Simulation summary

Formula; Symmetry; Functional; Result
hexagonal close-packed Lu; -; DFT-r2SCAN; volume of the unit cell (2 atoms) 57.99 Å³
LiY2Ru; Amm2; r2SCAN+rVV10; "volume of the unit cell 173.7 Å³; number of formula units Z 2"
LaAlO3; Imma; DFT-r2SCAN; volume of the unit cell (Z = 4) 217.6 Å³
Ba2CoGa; R3m; DFT-r2SCAN; "volume of the unit cell (hexagonal axes) 427.1 Å³; number of formula units Z 3; volume per atom 35.59 Å³"
BaGdCl5; C2/c; PBE+U; volume of the unit cell (28 atoms) 749.0 Å³
Li2SrPaF8; I-4; DFT-r2SCAN; "volume of the unit cell 320.6 Å³; number of formula units Z 2; volume per atom 13.36 Å³"
CaYPt2; Fm-3m; DFT-r2SCAN; "volume of the unit cell 332.7 Å³; number of atoms in the cell 16; volume per atom 20.79 Å³"
B11 TiCu; -; DFT-PBE; "volume of the unit cell 57.76 Å³; number of atoms in the cell 4"
Te4AsP3Se2; Cm; SCAN+rVV10; "volume of the unit cell 511.1 Å³; number of formula units Z 2; volume per atom 25.55 Å³"
ZrTiHfS6; Cm; r2SCAN+D3(BJ); "volume of the unit cell 385.9 Å³; number of formula units Z 2; volume per atom 21.44 Å³"
Tl2CoF6; C2/m; r2SCAN+U; "volume of the unit cell 250.7 Å³; number of atoms in the cell 18; volume per atom 13.93 Å³"
C5SnN8; I-4; DFT-PBEsol; volume of the unit cell (28 atoms) 244.5 Å³
RhCo5; P-62m; r2SCAN+rVV10; volume of the unit cell (Z = 1) 67.27 Å³
TiSi2; P21/m; MACE-MPA-0 (machine-learned potential); "volume of the unit cell 85.84 Å³; number of atoms in the cell 6"
Ti5CuAs3; P63/mcm; DFT-PBE; "volume of the unit cell (Z = 2) 274.3 Å³; volume per atom 15.24 Å³"
Y2NiPdSi; Imm2; PET-OMat-S (machine-learned potential); volume of the unit cell (Z = 2) 191.7 Å³